At the r²SCAN level, CrNi<sub>7</sub> (space group Fm-3m, #225) shows a bulk modulus K of 202 GPa.

According to r²SCAN, PuNi3-type GdFe3 (space group R-3m) has a volume dependence of the magnetic moment, ∂ln m/∂ln V of 0.42 and a B of 102 GPa.

According to HSE06+SOC, holes in Sr4Al6WO16 (space group I-43m) has a 300 K Seebeck coefficient when doped to 1e+18 carriers per cubic centimeter of 576 μV/K, a 300 K Seebeck coefficient when doped to 1e+19 carriers per cubic centimeter of 379 μV/K, a 300 K Seebeck coefficient when doped to 1e+20 carriers per cubic centimeter of 192 μV/K and a 300 K Seebeck coefficient when doped to 1e+21 carriers per cubic centimeter of 58 μV/K.

According to r2SCAN+rVV10, P42/nmc HfO2(001), distorted by relaxation, on Pnma NiSi(001) (remark: an idealized interface; this method failed its lab check) has an inverse interface capacitance with both electronic and lattice screening of -0.7 m²/F and an additional equivalent oxide thickness (EOT) including ionic relaxation of -0.2 Å.

At the r2SCAN+rVV10 shifted to the HSE06 gap level, Cs2Cu2ZrS4 (space group C222) shows a refractive index n<sub>a</sub> at 589 nm of 2.43, a real part of the refractive index for E ∥ b at 589 nm of 2.24 and a refractive index along the c axis at 589 nm of 2.43.

According to r2SCAN+SOC, SrPtGe<sub>3</sub> (space group I4mm, #107) (under uniaxial strain of +3.6% in the [001] direction) has an average DOS within approximately ±0.2 eV of the Fermi level of 0.288 states/eV per atom, a strain energy per atom of 7.379 meV/atom and a uniaxial normal stress (compression negative) of 3.367 GPa.

According to r²SCAN, Mn4N3 (space group R-3m) has a magnetic moment per atom of 0.00 Bohr magnetons per atom.

According to r2SCANh, Li7BiSe2 (space group Ibam) has a theoretical band gap of 2.10 eV.

According to PBEsol, zinc telluride (space group F-43m, #216) (under +1.5% shear between [110] and [001]) has a lowest ω<sub>opt</sub>(Γ) (< 0 if imaginary) of 180.6 1/cm.

According to r²SCAN, Cr<sub>4</sub>GaGeN<sub>2</sub> (space group P-6m2, #187) has a plasma energy of 1.98 eV, an RMS Fermi velocity of 1.83 ×10⁵ m/s, a ρ<sub>0</sub> × λ of 25.0 ×10⁻¹⁶ Ω m², a minimum plasma frequency of 1.25 eV, a maximum Drude plasma frequency of 2.26 eV and a ρ<sub>0λ</sub> along the best axis of 19.3 ×10⁻¹⁶ Ω m².

According to r2SCAN+rVV10, CsPrS<sub>2</sub> (space group P6<sub>3</sub>/mmc, #194) has an electron density-of-states effective mass of 1.3 m_0, an effective density of states in the conduction band at 300 K of 3.5e+19 cm^-3, an energy distance from the lowest conduction band to the next of 0.24 eV, a hole eff. mass of 1.6 m_0, a hole density-of-states effective mass of 4.4 m_0 and an effective density of states at the valence band edge at 300 K of 2.3e+20 cm^-3.

At the r²SCAN level, Ca<sub>2</sub>LaAu<sub>6</sub> (space group P6/mmm, #191) shows a La 5d electron count per atom (filled states) of 2.2, a DOS-weighted average of E − E<sub>F</sub> over occupied La 5d states of -3.04 eV, a La 4f electron count per atom (filled states) of 0.2, a DOS-weighted average of E − E<sub>F</sub> over occupied La 4f states of -2.55 eV, an Au 5d electron count per atom (filled states) of 9.8 and a DOS-weighted average of E − E<sub>F</sub> over occupied Au 5d states of -4.58 eV.

At the r²SCAN level, Y<sub>4</sub>ScAs<sub>5</sub> (space group I4/m, #87) shows a modulus of rigidity of 57.0 GPa, a Young's modulus of 139 GPa, a Poisson ratio of 0.22, a crystallographic density D<sub>x</sub> of 5.39 g/cm³, a B of 82.9 GPa and an elastic anisotropy index Aᵁ of 0.42.

At the r²SCAN level, W<sub>3</sub>CrB<sub>3</sub> (space group Cmcm, #63) (remark: metallic, and in good metals electrons carry most of the heat) shows a K/μ of 1.76, a compressional wave velocity of 6.53 km/s, a transverse wave speed c<sub>T</sub> of 3.72 km/s, an average acoustic velocity of 4.13 km/s, a T<sub>Debye</sub> of 562 K and an amorphous limit of the lattice thermal conductivity of 1.6 W/(m K).

At the r2SCAN+rVV10 with HSE06 band edges level, trigonal SrMg2As2(0001) on tetragonal Cu2ZnGeS4(001) shows a hole barrier from SrMg<sub>2</sub>As<sub>2</sub> into Cu<sub>2</sub>ZnGeS<sub>4</sub> of 0.64 eV and an electron barrier from Cu<sub>2</sub>ZnGeS<sub>4</sub> into SrMg<sub>2</sub>As<sub>2</sub> of 0.84 eV.

According to r2SCAN+rVV10, La<sub>3</sub>BiSe<sub>6</sub> (space group Cmc2<sub>1</sub>, #36) has an electron density-of-states effective mass of 1.6 m_0, an effective density of states in the conduction band at 300 K of 5.3e+19 cm^-3, an energy distance from the lowest conduction band to the next of 0.29 eV, a hole eff. mass of 1.9 m_0, a hole density-of-states effective mass of 3.8 m_0 and an effective density of states at the valence band edge at 300 K of 1.9e+20 cm^-3.

According to r2SCAN+rVV10, SrBiSe<sub>2</sub>F (space group P4/nmm, #129) has a ΔE<sub>hull</sub> of 7 meV/atom, a cohesive energy of 4.13 eV per atom, a crystallographic density D<sub>x</sub> of 6.32 g/cm³ and a formation enthalpy with spin-orbit coupling of -1.932 eV per atom.

At the r2SCAN with HSE06 band edges level, a Cl<sub>O</sub> center in BaSr<sub>2</sub>AlO<sub>4</sub>F (space group I4/mcm, #140) (Δμ at the growth limit of lowest defect ΔH<sub>f</sub>) shows a charge-state +1 formation energy (E<sub>F</sub> at the VB maximum) of -1.49 eV.

According to r²SCAN, Ca<sub>2</sub>ZrSnN<sub>4</sub> (space group P2/m, #10) has a K/μ of 1.46, a compressional wave velocity of 7.58 km/s, a transverse wave speed c<sub>T</sub> of 4.54 km/s, an average acoustic velocity of 5.02 km/s, a T<sub>Debye</sub> of 632 K and an amorphous limit of the lattice thermal conductivity of 1.7 W/(m K).

According to r2SCAN+rVV10, I4/mcm Ta2B(001) on P4/mmm MnPd(001) has an interfacial work of separation of 3.89 J m-2, a minimum interfacial distance of 2.68 Å and a V<sub>CPD</sub> of 0.713 eV.

According to r2SCAN+rVV10 shifted to the HSE06 gap, SnGe2Se3 (space group P3m1) has a refractive index extrapolated to infinite wavelength of 5.20, an ion-clamped dielectric constant of 27.0, a n(589 nm) of 5.71, a long-wavelength refractive-index anisotropy of 0.085, a birefringence Δn at 589 nm of 0.393 and a direct optical absorption onset E<sub>onset</sub> at 1 μm⁻¹ of 0.49 eV.

At the r2SCAN+rVV10 level, CrB-structured NbB(010) covered by Re(0001) shows an interfacial work of separation of 4.84 J m-2, a work of adhesion (limited to the metal's work of cohesion) of 4.84 J m-2, a Young contact angle θ<sub>Y</sub> of 59 deg and an interface distance d<sub>int</sub> of 2.28 Å.

At the r2SCAN+rVV10 level, K<sub>2</sub>LaBiS<sub>4</sub> (space group P2/m, #10) shows an effective mass of holes in the a direction of 0.46 m_0 and a hole effective mass along [010] of 4.3 m_0.

According to r²SCAN, LiGeBO<sub>4</sub> (space group I-4, #82) (at T = 300 K) has a 3rd-order/2nd-order force ratio in percent for thermal displacements with classical statistics of 13, a percentage contribution of four-phonon processes to the scattering of heat-carrying phonons of 4 and a percentage of κ<sub>lat</sub> carried by phonon coherences of 1.

According to rev-vdW-DF2, As substituting for Si (next to 1 Fe, 7 Hf and 1 Si) in Hf2FeSi2 (space group C2/m) (1 in 12) has an average DOS within approximately ±0.4 eV of the Fermi level of 0.570 states/eV per atom.

At the r2SCAN+rVV10 level, ordered Ba<sub>0.5</sub>Sr<sub>0.5</sub>Cl<sub>2</sub> (space group R-3m, #166) shows a barium electric field gradient (V<sub>zz</sub>) of -0.32 ×10²¹ V/m², a η of the EFG at Ba of 0.00, a Ba quadrupolar coupling constant C<sub>Q</sub> (absolute value) of 1.84 MHz, a frequency of the uppermost Ba NQR line of 0.918 MHz, a strontium electric field gradient (V<sub>zz</sub>) of -0.42 ×10²¹ V/m² and a η of the EFG at Sr of 0.00.

At the r²SCAN level, Ti2MoAu (space group Fm-3m) shows an average DOS within approximately ±0.2 eV of the Fermi level of 0.924 states/eV per atom and an average Fermi velocity of 3.152 10⁵ m/s.

According to the study of a defect (r2SCAN+rVV10, against HSE06's band edges), a Ge<sub>As</sub> center in wurtzite aluminium arsenide (space group P6<sub>3</sub>mc, #186) has a defect formation energy E<sub>f</sub> (E<sub>F</sub> at midgap, most favorable chemical potentials) of 0.35 eV.

According to r²SCAN, Na<sub>2</sub>CdSiS<sub>4</sub> (space group I-4, #82) has an electron density-of-states effective mass of 0.33 m_0, an effective density of states in the conduction band at 300 K of 4.7e+18 cm^-3, an energy distance from the lowest conduction band to the next of 0.92 eV, a hole eff. mass of 1.7 m_0, a hole density-of-states effective mass of 2.7 m_0 and an effective density of states at the valence band edge at 300 K of 1.1e+20 cm^-3.

According to r2SCAN+rVV10, the perovskite GdScO<sub>3</sub>(001)/orthorhombic LaScO<sub>3</sub>(100) interface has an interfacial work of separation of 2.96 J m-2, a minimum interfacial distance of 2.05 Å and an interface dipole of -0.193 eV.

At the HSE06 level, the ordered Sr<sub>0.5</sub>Ca<sub>0.5</sub>O<sub>2</sub>(10-1) surface (space group C2, #5) (terminated by 2 O, with SrCa beneath, from the bulk band edges) shows a surface EA of 0.57 eV.

According to r²SCAN, Ti<sub>2</sub>BiSe (space group P2<sub>1</sub>/c, #14) has a magnetic moment per atom of 0.00 Bohr magnetons per atom.